DFT results

formula; symmetry; case; theory; remark; result
Al7YN8; No. 8; Mg on the Al site (MgAl), site 2a at 0.1 0 0.67; HSE; -; "(-1/0) defect level above the top of the valence band 0.75 eV; (-1/0) defect level below the bottom of the conduction band 3.77 eV"
Nb2CSi; No. 194; -; LDA (VWN); -; density of states N(E) averaged over approximately EF ± 0.2 eV 0.356 states/eV per atom
ZnCaSbCl; No. 164; temperature: 300; Boltzmann equation in PET-MAD, on a structure that the potential relaxed and DFT didn't; -; "MLIP-BTE ⟨κ_lat⟩ at 300 K 2.61 W/m-K; largest eigenvalue of the κl tensor at 300 K (MLIP + BTE) 3.69 W/m-K; average isotopically pure lattice thermal conductivity at 300 K (BTE, machine-learning potential) 2.64 W/m-K; phonon ⟨Γ/ω⟩ at 300 K (MLIP, BTE) 2.70 %; MLIP-BTE fraction of phonon thermal conductivity arising from intermode tunneling at 300 K 5.63 %; relative contribution of four-phonon processes to the scattering of heat-carrying modes at 300 K, from the Boltzmann transport equation with a machine-learned potential 9.2 %"
Ge2SiAs3; No. 12; -; r2SCAN+rVV10; -; "occupation n_4p per As atom 3.4; barycentre of the filled part of the As 4p band referenced to the valence band edge Ev -3.36 eV"
CuAgSb; No. 216; -; r²SCAN; -; "lattice parameter along the a axis 6.158 Å; crystal density 8.338 g/cm³; mean NN distance 2.667 Å"
TiC(100) [Fm-3m] covered by NiAl(110) [Pm-3m]; -; -; r2SCAN+rVV10; -; "work of separation per unit area 2.36 J/m2; minimum interfacial distance 1.95 Å; work function difference (NiAl minus TiC) 0.230 eV"
cubic tripotassium antimonide; -; Sn on the Sb site (SnSb); HSE; -; "(0/+1) defect level above the top of the valence band 0.53 eV; (0/+1) defect level below the bottom of the conduction band 0.94 eV; (-1/0) defect level above the top of the valence band 1.16 eV; (-1/0) defect level below the bottom of the conduction band 0.31 eV"
Pt7Ni4Cr; No. 2; -; r²SCAN; -; "mean atoms-in-molecules (AIM) basin volume for Cr 9.4 Å³; mean atoms-in-molecules (AIM) basin volume for Ni 10.3 Å³; mean atoms-in-molecules (AIM) basin volume for Pt 16.5 Å³"
SmSI(0001) [R-3m]/AlP(110) [F-43m] heterojunction; -; -; r2SCAN+rVV10 with HSE06 band edges; 4f levels left out; "valence band discontinuity ΔEv (positive if higher in SmSI) -0.46 eV; conduction band discontinuity ΔEc (positive if higher in SmSI) 0.45 eV"
PdLaGeP; No. 129; -; AM05; -; theoretical energy band gap 0.00 eV
CsOsF6 (caesium hexafluoroosmate(V)); No. 166; -; r2SCAN + spin-orbit coupling; -; "magnetic anisotropy constant K -4.47 MJ/m³; magnetic anisotropy ΔE -4.2 meV per magnetic atom"
ScCoSb; P-62m; -; r²SCAN; -; density of states at the Fermi energy including spin-orbit interaction 0.18 per eV per atom
AgTiTe3; P21/m; -; r2SCAN+rVV10; -; "occupation n_4d per Ag atom 9.8; occupied Ag 4d band center relative to the Fermi level -4.54 eV; occupation n_3d per Ti atom 2.8; occupied Ti 3d band center relative to the Fermi level -2.17 eV; occupation n_5s per Te atom 1.8; occupied Te 5s band center relative to the Fermi level -11.11 eV"
RhS2O6F2; No. 2; -; r2SCAN+rVV10; -; electron effective mass 14.00 m_0
PtDySb; No. 119; +1% uniaxial strain along [001]; rMS-RPBEl; -; "density of states N(E) averaged over approximately EF ± 0.4 eV 1.346 states/eV per atom; maximum site-projected spin moment 4.645 μB"
Zr4SnPN2; P-6m2; -; HSE; -; lowest zone-centre optic mode frequency (negative when imaginary) 80.68 cm-1
EuCa2I6; No. 12; -; r2SCAN+rVV10; -; electron effective mass 0.64 m_0
Y4MgTe5; No. 87; (001) face, 9.1 Å film; LDA; -; density of states N(E) averaged over approximately EF ± 0.2 eV 0.611 states/eV per atom
K2TiSi3O9; P63/m; -; HSE; -; net magnetization 0.00 μB/atom
(CO2)(TeF6); P-1; -; r2SCAN+rVV10; -; "crystal density 3.35 g/cm³; energy relative to competing phases 12 meV atom⁻¹; cohesive energy Ec 4.07 eV per atom"
MnTe2S6; No. 12; (20-1) face, outermost layer 2 S, subsurface S, from the bulk band edges; HSE; -; surface IP 5.82 eV
Hf2AlSn; P21/m; -; r²SCAN; -; "mean atoms-in-molecules (AIM) basin volume for Hf 17.5 Å³; mean atoms-in-molecules (AIM) basin volume for Al 18.2 Å³; mean atoms-in-molecules (AIM) basin volume for Sn 29.5 Å³"
Ga2CuAuTe2Se2; No. 5; -; r²SCAN; -; "average distance from Te to its 4 nearest neighbors 2.636 Å; average distance from Se to its 4 nearest neighbors 2.493 Å"
AlCaBa; No. 107; -; r²SCAN; -; "calcium electric field gradient (Vzz) 1.36 ×10²¹ V/m²; Ca NQCC (absolute value) 1.34 MHz; maximum calcium nuclear quadrupole resonance (NQR) frequency 0.287 MHz"
Sc3AsTe3; No. 176; at 600 K; r2SCAN+rVV10; "metallic, and in good metals electrons carry most of the heat; the lattice part leaves out scattering by electrons, so may be too high"; "phonon thermal conductivity in the a direction inside one 100 nm grain 0.67 W/m-K; b-axis κph within one 100 nm crystallite 0.67 W/m-K; c-axis lattice thermal conductivity of a single 100 nm grain 1.9 W/m-K"
PdK2P2S6; No. 62; -; r2SCAN+rVV10; -; "C11 26.5 GPa; C12 8.5 GPa; C13 13.8 GPa; C22 30.6 GPa; C23 11.0 GPa; C33 31.7 GPa"
Ag4Y3Ca; No. 123; neutral Ag on the Y site (AgY) (site 2 of 3), 32-atom cell, from the pure elements; r2SCAN+rVV10; -; formation energy E_f 1.11 eV
CuPtHfMg; No. 216; -; r²SCAN; -; "real relative permittivity (n² − k²) at 633 nm -3.7; imaginary part of the dielectric constant at a wavelength of 633 nm 7.2"
V4ZnC2S; P-6m2; -; LDA; -; volume 11.0 A^3/atom
Fr2CsScF6; I4/m; -; EV93; -; "mean clamped-ion dielectric constant 2.331; long-wavelength index of refraction (isotropic average) 1.527; ne − no 0.006"
ThInCsBr6; No. 163; -; r2SCAN+rVV10; -; "average Cs Bader charge 0.87 e; average In Bader charge 0.79 e; average Th Bader charge 2.45 e; average Br Bader charge -0.68 e"
Sb2Se2S; No. 166; -; r2SCAN+rVV10; -; "crystal density 5.50 g/cm³; energy relative to competing phases 24 meV atom⁻¹; cohesive energy Ec 3.09 eV per atom"